First-principles data

PaBa2As3 (C2/m) | r2SCAN+rVV10 | ΔHf: -1.38 eV per atom